First-principles data

Within rVV10, orthorhombic zirconium diselenide (Pca2_1, #29) is found to have a unit cell volume (Z = 4) of 288.4 Å³.

Within PBE+D3(BJ), orthorhombic NbBiSe4 (Pmn2_1, #31) is found to have a unit cell volume (12 atoms) of 306.3 Å³ and a volume per atom of 25.52 Å³.

TlAg2O3 (C2/m) was studied in DFT-r2SCAN, where its unit cell volume equals 378.0 Å³ and its number of atoms in the cell equals 24.

Within PET-OMat-S (machine-learned potential), CsCl-type scandium arsenide is found to have a unit cell volume (Z = 1) of 39.12 Å³.